Co2ZnSbO6 (P1)
functional: r²SCAN+U
rms displacement at 298 K (Zn, a): 0.077 Å
rms displacement at 298 K (Zn, b): 0.077 Å
rms displacement at 298 K (Zn, c): 0.087 Å
rms displacement at 298 K (Co, a): 0.066 Å
rms displacement at 298 K (Co, b): 0.065 Å
rms displacement at 298 K (Co, c): 0.072 Å

ZnCs2O2 (Ibam)
functional: GGA-PBEsol
formation energy: -1.30 eV/atom

BiSmO2Br2 (P4mm)
functional: HSE06
remark: doubtful
computed band gap: 2.45 eV

Hg2Rb(101) slab (Imma), Rb termination above 2 Hg
functional: r²SCAN
surface energy: 0.27 J/m2

Bi4CuLa2 (P-4m2)
functional: r²SCAN+rVV10
mean interband ε2 from 800 to 2500 nm: 20

CuSeO4·H2O (P-1), evaluated at temperature T = 300 K
functional: r²SCAN
lattice thermal conductivity within one 100 nm grain (a): 2.8 W/(m K)
lattice thermal conductivity within one 100 nm grain (b): 2.5 W/(m K)
lattice thermal conductivity within one 100 nm grain (c): 2.6 W/(m K)

Ni2ZrSi (Cmcm)
functional: r²SCAN
unscreened plasma energy of free electrons: 3.54 eV
least unscreened plasma energy over polarisations: 2.71 eV
lowest plasmon: 18.46 eV
plasmonic quality −ε1/ε2 at 633 nm: 0.01
sunlight absorbed by an opaque piece: 44 %
daylight through a 10 nm film: 22 %

γ-Ti3O5
functional: r²SCAN+U
remark: not an altermagnet
spin polarisation of a current along its best direction: 0.00 %
largest altermagnetic splitting: 0.00 eV
mean altermagnetic splitting: 0.000 eV

PdNiCo3Fe5 (Cm), under uniaxial strain of +0.75% in the [010] direction
functional: SevenNet-0 (machine-learned potential)
volume: 11.9 Å³/atom

VNiGe (Pnma)
functional: r²SCAN
computed band gap: 0.00 eV

NiRhNb (Amm2)
functional: r²SCAN
density of states within about 0.4 eV of the Fermi level: 0.666 states/eV per atom

beta-SeO2 (Pmc21), Cu substituting for Se (site 1 of 2), 1 in 16
functional: r²SCAN+D3(BJ)
remark: doubtful: the cell's symmetry or starting geometry may have kept it from a lower structure
substitution energy: 3.10 eV

Ca2Al2O5 (Ima2), (110) surface, ending in half a plane of Al over CaO, from the bulk band edges
functional: r²SCAN
surface electron affinity: -0.19 eV

NiCoIr2 (I4/mmm), Zn dopant on a Ni site (Zn_Ni), 1/8 substitution
functional: HISS
remark: doubtful
net spin moment of the cell: 43.03 μB

Pd6Fe2Sb (Fmmm)
functional: r²SCAN
volume: 15.2 Å³/atom

ZrVP2O8 (C2/m)
functional: r²SCAN+U and HSE06
highest polar longitudinal frequency: 1250 cm-1